Computed values

When FeZr2Sc (Immm, no. 71) is calculated with DFT (r2SCAN), the G is 50.3 GPa, the modulus of elasticity is 127 GPa, the ν is 0.26, the calculated density is 5.91 g/cm³, the bulk modulus B is 89.7 GPa and the A^U is 0.11.
When Sr6Cu2N (P21/c) is calculated with DFT (r2SCAN), the avg. Bader vol. (Sr) is 27.6 Å³, the avg. Bader vol. (Cu) is 57.8 Å³ and the avg. Bader vol. (N) is 22.3 Å³.
When Mg3Rh2AgIn3 (P-62m) is calculated with DFT (r2SCAN), the EFG tensor eigenvalue Vzz for Mg is 1.21 ×10²¹ V/m², the ηQ(Mg) is 0.24, the unsigned quadrupole coupling constant (QCC) of Mg is 5.81 MHz, the highest pure quadrupole resonance frequency of magnesium is 1.72 MHz, the EFG tensor eigenvalue Vzz for Rh is 2.76 ×10²¹ V/m² and the ηQ(Rh) is 0.00.
We ran hybrid DFT (HSE06) on V4CN3 (Pmm2, no. 25) (constrained to the Ta4CN3 lattice) and found that its theoretical Eg is 0.0 eV.
We ran r2SCAN-L on C10H8Cl2CuI2N2 (P-1, no. 2) (uniaxial [100] strain of +1%) and found that its maximum atom-resolved spin moment is 0.539 Bohr magnetons.
When RuMn2Ra3O9 (R3m, no. 160) is calculated with r2SCAN+U, the average Bader charge of Ra is 1.66 e, the average Bader charge of Mn is 1.92 e, the average Bader charge of Ru is 1.78 e and the average Bader charge of O is -1.18 e.
We ran diffusion Monte Carlo on cohesion (with LDA's fixed nodes) on ScBO3 (Cmcm) and found that its cohesive energy E_coh from diffusion quantum Monte Carlo is 6.92 eV per atom.
When C17H14AgClN2O5 (P21/m) is calculated with r2SCAN + spin-orbit coupling, the Eg (r2SCAN+SOC) is 1.58 eV.
When PdZnO3 (C2/m, no. 12) is calculated with r2SCAN+rVV10, the net magnetic moment μ is 0.0 μB per atom.
When R-3c LaAlO3(11-20) (distorted by relaxation) grown on Fm-3m CoSi2(110) is calculated with r2SCAN+rVV10 (remark: this method missed its lab check), the static dielectric constant ε⊥ of the film perpendicular to its plane is 25.8.
We ran Boltzmann equation in r2SCAN on InBiBa2Se5 (Cmc21, no. 36) and found that its wave-like tunneling fraction of the lattice thermal conductivity at room temperature from the Boltzmann transport equation with r2SCAN is 13.75 %, its lattice thermal conductivity anisotropy κ_max/κ_min at room temperature (r2SCAN) is 3.07, its lattice thermal conductivity along the least conductive direction at room temperature (r2SCAN) is 0.59 W/(m·K), its r2SCAN average phonon linewidth-to-frequency ratio at room temperature is 2.7 % and its lattice thermal conductivity (κxx + κyy + κzz)/3 at room temperature (r2SCAN, BTE) is 1.04 W/(m·K).
We ran r2SCAN+rVV10 on P42/mnm CoGa3(111) grown on R-3m Ca2PI(0001) and found that its shortest nearest-neighbor distance across the interface is 2.59 Å and its interface dipole is -0.0836 eV.
When the (O_{i}–W_{Hf}) defect complex in monoclinic HfO2 (P21/c, no. 14) is calculated with hybrid DFT (HSE06) (remark: W_Hf–O_i(+2) is lower with its parts further apart), the charge-state transition level (+2/0) referenced to the VBM is 1.74 eV and the charge-state transition level (+2/0) under the CBM is 3.95 eV.
As measured, unstrained CaSO4 (anhydrite, Cmcm) has a thermal conductivity of 5.15 W/(m K) (273 K). When anhydrite (CaSO4) (Cmcm) (+1.6% uniaxial strain along [100]) is calculated with DFT-PBEsol, the min. optical phonon freq. at Γ (imag. as negative) is 58.26 cm⁻¹, the isotropic average of the lattice thermal conductivity tensor at room temperature is 4.559 W/(m·K) and the lattice thermal conductivity (κxx + κyy + κzz)/3 at room temperature with one isotope per element is 4.601 W/(m·K).
We ran DFT (r2SCAN) on Pt4Rh3Ta2 (C2/m, no. 12) and found that its bulk modulus K is 280 GPa.
We ran DFT (r2SCAN) on Ag3PtTi8 (P4/mmm, no. 123) and found that its interband ε2 at 0.5 eV is 41, its interband ε2 at 0.75 eV is 35, its interband ε2 at 1 eV is 36, its interband ε2 at 1.25 eV is 29, its interband ε2 at 1.5 eV is 38 and its interband ε2 at 2 eV is 27.
We ran r2SCAN+rVV10 and r2SCAN on C3HO6Tb (Pnma, no. 62) and found that its strongest IR peak position is 1650 cm⁻¹, its IR intensity of the most intense mode is 2041 km/mol, its total IR intensity is 6730 km/mol and its maximum polar-mode LO frequency ωLO is 3145 cm⁻¹.
When USrRa2O6 (P21/c, no. 14) is calculated with DFT (r2SCAN), the E_above_hull is 0.0 meV atom⁻¹, the E_coh is 6.01 eV per atom, the calculated density is 8.04 g/cm³ and the ΔHf (incl. SOC) is -3.311 eV per atom.
When In5NP4 (I-4, no. 82) is calculated with DFT-PBEsol (remark: without LO-TO splitting), the maximum zone-center phonon frequency (no LO-TO splitting) is 479 cm⁻¹.
When electrons in HgZnSe2 (I-42d) is calculated with HSE06 + spin-orbit coupling, the maximum power factor divided by relaxation time at room temperature is 1.1 ×10¹⁰ W/(m K² s), the maximum power factor divided by relaxation time at 600 K is 3.0 ×10¹⁰ W/(m K² s) and the maximum power factor divided by relaxation time at 900 K is 5.4 ×10¹⁰ W/(m K² s).
When V7Ge (Pm-3) is calculated with MACE-MPA-0 (machine-learned potential), the polycrystalline longitudinal elastic wave velocity vl is 5.766 km/s, the transverse sound velocity vt of the polycrystalline aggregate is 3.078 km/s and the elastic Debye temperature θD is 431.6 K.
When LaMgIr2Ga2 (P-3m1) is calculated with DFT (r2SCAN), the La-5d N(EF) per eV per La atom is 0.26, the La-4f N(EF) per eV per La atom is 0.060, the Ir-5d N(EF) per eV per Ir atom is 0.32, the Ga-4s N(EF) per eV per Ga atom is 0.039 and the Ga-4p N(EF) per eV per Ga atom is 0.34.
When Sn5PdSb4 (I4/mmm, no. 139) is calculated with PET-OMat-S (machine-learned potential), the average volume per atom is 28 Å³/atom.
When SiH2Cl2 (Fdd2, no. 43) is calculated with r2SCAN+rVV10 shifted to the HSE06 gap, the direct absorption onset at α = 1 μm⁻¹ is 7.34 eV, the theoretical blueshift of the absorption onset from the bandgap is 0.75 eV, the direct absorption onset at α = 10 μm⁻¹ is 7.60 eV, the absorption coefficient at 589 nm from direct transitions is 0.00 per μm and the η_max of an ideal 0.5 μm thick solar cell (direct transitions only) is 0.0 %.